Within r²SCAN, Zr5Pb3Te (P6_3/mcm) is found to have a cell volume V of 419.4 Å³ and a number of formula units Z of 2.
Within PET-OMat-S (machine-learned potential), ZnHg3S4 (P-43m) is found to have a unit-cell volume (8 atoms) of 200.8 Å³ and a volume per atom of 25.11 Å³.
Within r2SCAN+rVV10, Cs3Zn2InBi3 (Pmmn) is found to have a conventional cell volume of 665.8 Å³ and a number of formula units Z of 2.
Within PET-MAD-S 1.6 (machine-learned potential), WC (P63/mmc) is found to have a conventional cell volume (4 atoms) of 42.11 Å³.
Within GGA-PBE, cubic zirconia is found to have a unit cell volume (12 atoms) of 134.9 Å³.
Within SevenNet-0 (machine-learned potential), In5Ga3P8 (C2/m) is found to have a unit cell volume of 624.9 Å³ and a number of formula units Z of 2.
Within r²SCAN, Ra4TeSH4 (Cmmm) is found to have a unit cell volume (20 atoms) of 552.6 Å³.
BiSb (bismuth antimonide) (P2/c) was studied in AM05, where its unit cell volume (Z = 4) equals 267.7 Å³.
Within LDA+U, SrMgTi2O6 (Fm-3m) is found to have a cell volume (Z = 4) of 447.5 Å³.
Y3Ag3In8 (Immm) was studied in r²SCAN, where its volume of the unit cell (28 atoms) equals 656.3 Å³.
Zr2GeSi3 (C2/m) was studied in PET-OMat-S (machine-learned potential), where its cell volume V equals 413.6 Å³, its number of atoms in the cell equals 24 and its volume per atom equals 17.23 Å³.
Within GGA-PBE, β-titanium is found to have a cell volume V of 34.37 Å³, a number of atoms in the cell of 2 and a volume per atom of 17.18 Å³.